- WC-type MoN in P-6m2: DFT (LDA) conventional cell volume 19.46 Å³, number of formula units Z 1
- Li8SF6 in R-3: DFT-r2SCAN volume of the conventional unit cell (hexagonal axes) 473.2 Å³, number of atoms in the cell 45
- Sn6AgCo in R-3: DFT (LDA) unit cell volume (hexagonal axes) 552.9 Å³, number of atoms in the cell 24
- Ru2Mo3B2C2 in R3m: DFT-r2SCAN unit cell volume (hexagonal axes) 295.6 Å³, number of atoms in the cell 27